Task: estimate the r2SCAN result for Ca2Ni2In (Immm).
Answer: enthalpy of formation -0.3 eV per atom

Task: estimate the r2SCAN result for orthorhombic ordered YGe0.5Si0.5 (Pmc21).
Answer: enthalpy of formation -0.9 eV per atom

Q: What does r2SCAN give for monoclinic In3IrBa3 (C2/m)?
A: The enthalpy of formation is -0.5 eV per atom.

Q: What does r2SCAN+rVV10 give for orthorhombic Ga3Cd2P3Se2 (Imm2)?
A: The enthalpy of formation is -0.5 eV per atom.